BLiSi2 in P42/nmc, hole transport / HSE06+SOC / Seebeck coefficient at 900 K (doping 1e+18 per cm³): 549 μV/K / Seebeck coefficient at 900 K (doping 1e+19 per cm³): 358 μV/K / Seebeck coefficient at 900 K (doping 1e+20 per cm³): 214 μV/K / Seebeck coefficient at 900 K (doping 1e+21 per cm³): 145 μV/K
ilmenite NiO3Ti in R-3 / r2SCAN meta-GGA / lattice constant a: 5.025 Å / lattice constant c: 13.726 Å; vs observed: a = 5.044, c = 13.819 Å (ilmenite)
Ba3Ga4Ge2 in C2/m / r2SCAN meta-GGA / interband ε2 (0.5 eV): 26 / interband ε2 (0.75 eV): 13 / interband ε2 (1 eV): 13 / interband ε2 (1.25 eV): 10 / interband ε2 (1.5 eV): 11 / interband ε2 (2 eV): 17
Cmcm YGe(001) on P21/m ZrS3(001) / r²SCAN+rVV10 (remark: this method failed a lab check: work of separation) / work of separation: 1.26 J/m²
Cu2S2Se2SiZn in C2, hole transport / r²SCAN+SOC / Seebeck coefficient at 600 K (doping 1e+18 per cm³): 698 μV/K / Seebeck coefficient at 600 K (doping 1e+19 per cm³): 500 μV/K / Seebeck coefficient at 600 K (doping 1e+20 per cm³): 309 μV/K / Seebeck coefficient at 600 K (doping 1e+21 per cm³): 154 μV/K
AmS3 in P21/m / r²SCAN+rVV10 / formation energy: -1.22 eV per atom
O6SrV2 in C2/m, Sr interstitial / r²SCAN with HSE06 band edges (remark: further charges may be stable; The perfect crystal gains by a distortion that a defect or a carrier set off in another calculation, so it is probably unstable at 0 K, and these numbers are for the undistorted form) / transition level above valence band (+2/+1): 3.05 eV / transition level below conduction band (+2/+1): 0.95 eV
Ag2In4Ni in R-3m / SevenNet-0 (machine-learned potential) / bulk modulus: 59 GPa
Na4H2O in Pbam / r²SCAN shifted to the HSE06 gap / onset of direct absorption at 1 per μm: 3.72 eV / calculated onset above band gap: 0.21 eV / onset of direct absorption at 10 per μm: 4.25 eV / direct absorption at 589 nm: 0.00 per μm / efficiency of an ideal solar cell 0.5 μm thick by direct absorption: 0.4 %
Ag2Al in I4/mmm / optB88-vdW / lowest optical phonon at the zone centre (negative if imaginary): 113.1 cm⁻¹
Ba(SCN)2 in C2/c / r2SCAN meta-GGA / energy above hull: 135 meV/atom / cohesive energy: 5.27 eV/atom / density: 2.75 g/cm³
CCs2O3 in P21/c / BEEF-vdW / formation energy: -1.78 eV per atom; vs observed: formation enthalpy -1119 kJ/mol (298 K)
F3NSr3 in Pm-3m / r²SCAN+SOC / valence split off energy: 0.039 eV / valence spin splitting: 0.00 meV / valence spin splitting coefficient α: 0.00 eV Å / conduction spin splitting: 0.00 meV / conduction spin splitting coefficient α: 0.00 eV Å
CrO8PaSi2 in I-4m2 / HSE06 hybrid DFT / sizes of the largest moments within atomic spheres (Cr): 2.58 μB
BaO12Sr3Zr4 in Pm, hole transport / r²SCAN+SOC / highest power factor over relaxation time (300 K): 25 ×10¹⁰ W/(m K² s) / highest power factor over relaxation time (600 K): 40 ×10¹⁰ W/(m K² s) / highest power factor over relaxation time (900 K): 46 ×10¹⁰ W/(m K² s)
AsIrSe in Pca21 / r2SCAN meta-GGA / electron mass (along c): 0.68 m_e / electron mass (along a): 0.75 m_e / electron mass (along b): 0.81 m_e
ErPtSi in Pnma / r2SCAN meta-GGA / mean interband ε2 from 800 to 2500 nm: 21
imiterite (Ag2HgS2), (10-1) face / r2SCAN meta-GGA / surface energy: 0.32 J/m²
HInO4Se in P-1, O vacancy, site 2i at 0.14 0.16 0.71 / DD-RSH-CAM / transition level above valence band (+2/+1): 2.32 eV / transition level below conduction band (+2/+1): 4.56 eV / transition level above valence band (+1/0): 3.62 eV / transition level below conduction band (+1/0): 3.27 eV
diamond cubic Si in Fd-3m, interstitial Ta, in the growth that favours it most / r²SCAN with HSE06 band edges / formation energy with Fermi level at valence band top (charge +3): 4.02 eV / formation energy with Fermi level at valence band top (charge +2): 3.44 eV / formation energy with Fermi level at valence band top (charge +1): 3.70 eV / formation energy with Fermi level at valence band top (charge 0): 4.34 eV / formation energy with Fermi level at valence band top (charge -1): 5.36 eV
FeIrRhZn in F-43m / r2SCAN meta-GGA / magnetisation: 0.94 T / spin polarisation at Fermi level: 45 %
Ag2ScSbO5 in P21/c / r²SCAN+rVV10 / density: 6.40 g/cm³ / energy above competing phases: 65 meV/atom / cohesive energy: 4.80 eV/atom
Cs2AuBi in Cmcm / GGA-PBEsol / formation energy: -0.42 eV per atom
Ge4SSe3 in P21/m, neutral Se vacancy (site 1 of 3), 32-atom cell, from the pure elements / r²SCAN+rVV10 / formation energy: 2.51 eV